First-principles data

Crystal & Space group & Method & Refractive index at 589 nm (across c) & Refractive index at 589 nm (along c) \\
\hline
Zn2SnSe4 & I-4 & r2SCAN+rVV10 shifted to the HSE06 gap & 2.96 & 3.09 \\